First-principles data

Crystal, Space group, System, Functional, Result
β-Bi₂Ti₄O₁₁, -, Ru_Ti, "r2SCAN, against HSE06's band edges", "depth of the donor charge transition level from the CBM 1.55 eV; acceptor CTL w.r.t. VBM 2.42 eV; ionization energy of the deepest defect level, measured from the nearer band edge 1.55 eV"
Li₅TaO₅, C2/m, Rh_Ta, "r2SCAN, against HSE06's band edges", "depth of the donor charge transition level from the CBM 4.16 eV; acceptor CTL w.r.t. VBM 2.09 eV; ionization energy of the deepest defect level, measured from the nearer band edge 2.13 eV; photon energy ħω_max at the maximum of the defect emission band 2.23 eV; classical capture barrier 1.22 eV"
Bi₁₂SnO₂₀, I23, Fe_Bi, "r2SCAN, against HSE06's band edges", "depth of the donor charge transition level from the CBM 2.65 eV; acceptor CTL w.r.t. VBM 2.62 eV; ionization energy of the deepest defect level, measured from the nearer band edge 0.89 eV"
Sr₂Al₂O₅, Ima2, Sn_Al, "r2SCAN, against HSE06's band edges", "depth of the donor charge transition level from the CBM 1.50 eV; acceptor CTL w.r.t. VBM 3.07 eV; ionization energy of the deepest defect level, measured from the nearer band edge 1.50 eV"
dmitryivanovite (CaAl₂O₄), -, Be_Al, "r2SCAN, against HSE06's band edges", depth of the donor charge transition level from the CBM 5.24 eV; photon energy ħω_max at the maximum of the defect emission band 3.14 eV; classical capture barrier 1.67 eV
YScO₃, Ibca, Niᵢ, "r2SCAN, against HSE06's band edges", "depth of the donor charge transition level from the CBM 2.04 eV; acceptor CTL w.r.t. VBM 5.16 eV; ionization energy of the deepest defect level, measured from the nearer band edge 2.57 eV"
Ga₅As₃S₃, Pmm2, Hᵢ, "r2SCAN+rVV10, against HSE06's band edges", "depth of the donor charge transition level from the CBM 0.33 eV; acceptor CTL w.r.t. VBM 1.42 eV; ionization energy of the deepest defect level, measured from the nearer band edge 0.33 eV; E_f(H_i⁺, EF = E_VBM) 0.02 eV"
Cu₂HgGeTeS₃, Cm, Ni_Cu, "r2SCAN, against HSE06's band edges", "depth of the donor charge transition level from the CBM 0.29 eV; ionization energy of the deepest defect level, measured from the nearer band edge 0.29 eV; classical capture barrier 0.47 eV; acceptor-related emission peak energy 0.45 eV"